{"compound": "LiPd2As", "space_group": "Fm-3m", "method": "DFT-r2SCAN", "formation energy [eV/atom]": -0.50}